Crystal, Symmetry, Theory, Result
CaO3Zr, "R3c, rhombohedral", r2SCAN, volume of the unit cell (hexagonal axes) 397.5 Å³; number of formula units Z 6
ordered CoZnSn0.5Si0.5, "Amm2, orthorhombic", r2SCAN, cell volume V (12 atoms) 181.4 Å³
Mg7Tl, "P-6m2, hexagonal", PBEsol, conventional cell volume 180.5 Å³; number of atoms in the cell 8
Hf3Nb2S10, I4/mmm, r2SCAN, unit cell volume (30 atoms) 577.6 Å³; volume per atom 19.25 Å³
In3Al2P4Sb, Imm2, PBEsol, cell volume V 497.7 Å³; number of formula units Z 2
BiTe2Tl, "R-3m, rhombohedral", PET-OMat-S (machine-learned potential), "cell volume V (hexagonal axes, Z = 3) 439.5 Å³; volume per atom 36.62 Å³"
nickeline (AsNi), "P6_3/mmc, hexagonal", LDA, cell volume V 54.09 Å³; number of formula units Z 2
L11 CuPt, "R-3m, rhombohedral", PBEsol, "unit cell volume (hexagonal axes, Z = 3) 81.10 Å³"
Al, Fm-3m, OFR2, unit cell volume (4 atoms) 63.43 Å³; volume per atom 15.86 Å³
GeNiPdSi, "Pm, monoclinic", PBE, conventional cell volume (8 atoms) 116.4 Å³; volume per atom 14.55 Å³
CrF3K, "I4/mcm, tetragonal", r2SCAN, cell volume V (20 atoms) 291.8 Å³
Al2B2O11P2, "C2, monoclinic", r2SCAN, cell volume 600.1 Å³; number of formula units Z 2
O2SbTl, "P4mm, tetragonal", HSE06, unit cell volume 80.44 Å³; number of formula units Z 1; volume per atom 20.11 Å³
Mo8Al, C2/m, SevenNet-0 (machine-learned potential), unit cell volume (18 atoms) 286.6 Å³
C6H10Cl4N2Pt, P21/c, r2SCAN+rVV10, cell volume 592.9 Å³; number of atoms in the cell 46
HgNi2Sc3, "P4/mmm, tetragonal", HSE06, conventional cell volume (6 atoms) 105.8 Å³; volume per atom 17.63 Å³
Sn2HgO2Cl2, C2/m, MS1, volume of the conventional unit cell 325.6 Å³; number of formula units Z 2
Cd2MgO6Zn3, "Cm, monoclinic", PBE, unit cell volume (24 atoms) 330.3 Å³
AuCu31O48, "R3, rhombohedral", r2SCAN+U, "conventional cell volume (hexagonal axes, Z = 3) 2287 Å³"
MoSe3Te3W2, "Cm, monoclinic", r2SCAN+D3(BJ), unit cell volume (18 atoms) 411.3 Å³
Ag2C2MgO6, "R-3, rhombohedral", LAK, "cell volume (hexagonal axes, Z = 3) 373.5 Å³"
Cl6CsInKSc, "R3, rhombohedral", PET-MAD-S 1.6 (machine-learned potential), "unit cell volume (hexagonal axes, 30 atoms) 959.1 Å³"
AuK2Sb, "Cmcm, orthorhombic", r2SCAN, cell volume 542.7 Å³; number of formula units Z 4
AlB2P2Sb, "P3m1, trigonal", PBEsol, conventional cell volume 99.84 Å³; number of atoms in the cell 6